Simulation summary

With vdW-DF-cx, we obtain for InSiTe3 (P-31m) a unit cell volume (Z = 2) of 303.9 Å³.
With PET-OMAD-S (machine-learned potential), we obtain for In2Ga2PAs3 (F-43m) a unit cell volume (64 atoms) of 1586 Å³.
With rev-vdW-DF2, we obtain for BaAl2O7B2 (R32) a unit cell volume (hexagonal axes) of 540.4 Å³ and a number of atoms in the cell of 36.
Calculations on TiTa2S6 (P-31m) with DFT-r2SCAN yield a unit cell volume (Z = 1) of 183.6 Å³ and a volume per atom of 20.40 Å³.